Within DFT-r2SCAN, KLi$_2$SbS$_4$ (No. 121) is found to have an E$_{form}$ of -1.05 eV per atom. ThRh$_3$ intermetallic (No. 221) was studied in DFT-r2SCAN, where its D(E$_F$) with spin-orbit interaction equals 0.77 per eV per atom. Within DD-RSH-CAM, interstitial H in 2H-YCuO2 (P63/mmc) is found to have a (+/0) charge transition level above the VBM of 2.31 eV, a donor ionization energy (+/0) of 2.70 eV, an acceptor ionization energy (0/-) of 2.97 eV and a (0/-) charge transition level below the CBM of 2.04 eV. Ba$_2$ZnGe$_2$ (barium zinc germanide) (No. 12) was studied in DFT-r2SCAN, where its CIE 1976 lightness equals 71, its a* equals 1, its b* equals -3 and its C*$_{ab}$ equals 3. BaIn$_2$Sn$_2$ intermetallic (No. 139) was studied in DFT-r2SCAN, where its calculated energy gap equals 0.00 eV. Within DFT-r2SCAN, Ba$_2$(HF)$_3$(AsF$_6$)(BF$_4$)$_2$F (No. 194) is found to have a volumetric mass density of 3.29 g/cm³. Within r²SCAN + spin-orbit coupling, La$_4$CoCl$_5$ (lanthanum cobalt chloride) (No. 12) is found to have a SOC-induced valence-band spin splitting of 0.00 meV, a spin-splitting parameter α of the valence band of 0.00 eV Å, a conduction-electron spin splitting of 0.00 meV and a conduction band spin splitting parameter α$_c$ of 0.00 eV Å. Within r²SCAN with HSE06 band edges, RhSb on ZnO(10-10) (remark: this method failed its lab check) is found to have a Schottky barrier height for electrons of 0.05 eV and a Schottky barrier height for holes of 2.45 eV. Within WC, Li$_2$Nb$_2$SeS$_5$ (No. 8) (remark: doubtful: it includes the strain energy of another functional's geometry) is found to have an E$_{form}$ of -1.14 eV per atom. PtSn deposited on diamond(111) was studied in DFT-r2SCAN, where its areal energy density of the interface equals 3.60 J m⁻². BaTa2S6 (C2/m) (+2% biaxial strain in the (100) plane) was studied in DFT-r2SCAN, where its electron effective mass m* equals 0.85 m0. TaNi$_2$Rh intermetallic (No. 123) was studied in DFT-r2SCAN (remark: metallic, and in good metals electrons carry most of the heat), where its electronic heat conductivity λ$_e$ at 300 K by the Wiedemann–Franz–Lorenz law equals 68 W/m-K, its bulk modulus divided by modulus of rigidity equals 2.05, its speed of sound (longitudinal) equals 5.70 km/s, its speed of sound (transverse waves) equals 3.10 km/s, its Debye velocity equals 3.46 km/s, its Debye temperature T$_D$ equals 439 K and its amorphous limit of the lattice thermal conductivity equals 1.2 W/m-K. Within LC-ωPBE, Cu$_2$CdGeS$_3$Se (No. 8) is found to have a shear modulus (VRH average) of 32.12 GPa, a Young's modulus E in the Hill approximation of 85.16 GPa, a maximum zone-centre vibrational frequency of the computational cell of 424.2 cm^-1, a Poisson's ratio (Hill) of 0.326, a longitudinal wave velocity of the polycrystalline aggregate of 4.960 km/s and a polycrystalline shear wave velocity of 2.521 km/s. Ti6C2N (P42/mnm) was studied in DFT-r2SCAN, where its vibrational free energy F$_{vib}$ at T = 50 K equals 67 meV/atom, its vibrational free energy F$_{vib}$ at T = 100 K equals 66 meV/atom, its vibrational free energy F$_{vib}$ at T = 200 K equals 59 meV/atom, its vibrational free energy F$_{vib}$ at T = 298 K equals 44 meV/atom, its vibrational free energy F$_{vib}$ at T = 600 K equals -36 meV/atom and its vibrational free energy F$_{vib}$ at T = 1000 K equals -199 meV/atom. Mg$_4$Zn$_4$P$_{12}$ON$_{24}$ (No. 160) was studied in r²SCAN+rVV10, where its V/N equals 11.6 Å^3/atom. RuB2-type OsB$_2$ (-1% biaxial strain parallel to (001)) was studied in DFT-PBEsol, where its density of states within about 0.2 eV of the Fermi energy equals 0.200 states/eV per atom, its Drude plasma energy ħω_p averaged over directions equals 4.747 eV, its product of resistivity and electron mean free path, averaged over directions equals 14.31 10⁻¹⁶ Ω m², its total energy per atom referenced to zero strain equals 3.999 meV/atom and its average in-plane stress (tensile positive) equals -7.317 GPa.